Formula & Space group & Case & Method & Remark & Result \\
\hline
Ag4SiGeS2Te4 & Cm & 2 + 2 superlattice & MS-B86bl & doubtful: it includes the strain energy of another functional's geometry & E$_{form}$ -0.1 eV/atom \\
K$_3$S$_8$Sc$_3$Ti & R$\bar{3}$m & - & r2SCAN & - & hole effective mass m$_h$* in the (001) plane 0.46 m_0; m*$_h$,∥c 13 m_0 \\
YMnRu & Imma & - & r2SCAN & - & nearest-neighbour Mn–Mn distance 2.59 angstrom; nearest-neighbour bond length d(Mn–Ru) 2.69 angstrom; nearest-neighbour bond length d(Y–Ru) 3.08 angstrom \\
Pr5Ru3Al2 & I213 & - & r2SCAN & - & plasma frequency 1.97 eV; root-mean-square Fermi velocity 2.41 ×10⁵ m/s; ρ·λ 32.3 ×10⁻¹⁶ Ω m² \\
Hg3Bi2P4 & P1 & - & r2SCAN+rVV10 & - & computed bandgap 0.0 eV \\
GaLa$_2$MnO$_6$ & P2$_1$/c & - & r2SCAN+U & - & C$_{11}$ 291 GPa; C$_{12}$ 109 GPa; C$_{13}$ 129 GPa; C$_{22}$ 258 GPa; C$_{23}$ 101 GPa; C$_{33}$ 237 GPa \\
Ga$_2$Mg$_8$Rh & C2/m & - & r2SCAN & - & V$_{zz}$(Rh) -3.65 ×10²¹ V/m²; asymmetry parameter of the electric field gradient at Rh 0.07; V$_{zz}$(Ga) 3.63 ×10²¹ V/m²; asymmetry parameter of the electric field gradient at Ga 0.70; unsigned quadrupole coupling constant (QCC) of Ga 15.0 MHz; Ga NQR frequency ν$_{NQR}$ (highest line) 8.11 MHz \\
VCrCo2 & P4/mmm & - & r2SCAN & - & Re(ε) at 633 nm 12; ε$_2$ at 633 nm 31 \\
BaCuLaSe$_3$ & Cmcm & holes & HSE06 + SOC & - & Seebeck coefficient α for a doping density of 1e+18/cm³ at 300 K 522 μV/K; Seebeck coefficient α for a doping density of 1e+19/cm³ at 300 K 327 μV/K; Seebeck coefficient α for a doping density of 1e+20/cm³ at 300 K 150 μV/K; Seebeck coefficient α for a doping density of 1e+21/cm³ at 300 K 37 μV/K \\
NiScZn$_3$ & Pm$\bar{3}$m & - & r2SCAN & - & nearest-neighbour bond length d(Ni–Zn) 2.52 angstrom; nearest-neighbour Zn–Zn distance 2.59 angstrom; nearest-neighbour bond length d(Sc–Zn) 2.78 angstrom \\
La$_4$PPdTe$_2$ & P2/m & - & r2SCAN+rVV10 & - & plasma frequency 1.97 eV; root-mean-square Fermi velocity 2.56 ×10⁵ m/s; ρ·λ 33.8 ×10⁻¹⁶ Ω m²; lowest Drude plasma frequency 1.43 eV; ω$_p$,max 2.34 eV; resistivity scaling figure of merit ρλ for the best axis 25.0 ×10⁻¹⁶ Ω m² \\
La$_2$Ni$_3$P$_4$Ru & P$\bar{4}$m2 & - & r2SCAN & - & V$_{zz}$(La) 2.32 ×10²¹ V/m²; asymmetry parameter of the electric field gradient at La 0.56; unsigned quadrupole coupling constant (QCC) of La 11.5 MHz; La NQR frequency ν$_{NQR}$ (highest line) 2.39 MHz; V$_{zz}$(Ru) -7.95 ×10²¹ V/m²; asymmetry parameter of the electric field gradient at Ru 0.00 \\
Mn$_3$Rh$_4$V & Im$\bar{3}$m & - & PBEsol+DMFT & - & max. long-lived d moment (PM state) 3.798 μ_B; instantaneous d-shell moment (maximum over sites) 3.922 μ_B \\
F$_8$Sn$_2$U & C2/m & 119Sn Mössbauer spectrum & r2SCAN+rVV10 & - & Sn Mössbauer shift δ (w.r.t. CaSnO$_3$ or SnO$_2$) 4.30 mm/s; nuclear quadrupole splitting of Sn 1.56 mm/s; V$_{zz}$(Sn) -18.5 ×10²¹ V/m²; asymmetry parameter of the electric field gradient at Sn 0.34 \\
La$_3$S$_4$/Si(100) Schottky contact & - & - & r2SCAN with HSE06 band edges & this method failed its lab check & Φ$_{Bn}$ 0.32 eV; Φ$_{Bp}$ 0.80 eV \\
BiLi4Cs2As & Pmm2 & - & r2SCAN+rVV10 & - & avg. Bader vol. (Cs) 44.5 Å3; avg. Bader vol. (Li) 4.4 Å3; avg. Bader vol. (Bi) 70.1 Å3; avg. Bader vol. (As) 60.6 Å3 \\
Hf3Ni4Sb2As2 & I-42m & - & r2SCAN & - & r.m.s. amplitude of thermal vibration of As along the c-axis at T = 298 K 0.063 angstrom; As RMS displacement ⊥ c at 298 K 0.077 angstrom \\
dipotassium dodecahydrododecaborate & Fm$\bar{3}$ & - & r2SCAN & - & electron Fröhlich coupling constant 3.29; binding energy of the electron polaron 69 meV; electron polaron effective mass 1.1 m_0; mean polar LO phonon energy 20 meV \\
Hf$_2$Mg$_3$Sc$_2$ & Cmmm & - & r2SCAN & - & Re(ε) at 633 nm -9.6; ε$_2$ at 633 nm 22 \\
AgO$_3$Te (10$\bar{1}$4) surface & R3 & - & r2SCAN & perhaps lowered by a distortion & E$_{surf}$ 0.2 J/m2 \\
alpha-quartz-type boron arsenate & - & Si dopant on an As site, in the growth environment that most promotes this defect & r2SCAN with HSE06 band edges & further charges may be stable & defect formation energy at the valence band maximum (q = 0) 1.77 eV; defect formation energy at the valence band maximum (q = -1) 3.92 eV \\
RhSn$_2$Y$_3$ & Pnma & - & r2SCAN & - & total spin moment (SOC included) 0.32 μB per formula unit \\
KNa$_2$O$_2$PS$_2$ & C2 & - & r2SCAN & - & computed direct band gap 4.30 eV \\
AsGaSZn & R3m & As-on-S antisite & r2SCAN with HSE06 band edges & - & E(0/1-) - E$_{VBM}$ 0.04 eV; E$_{CBM}$ - E(0/1-) 1.87 eV \\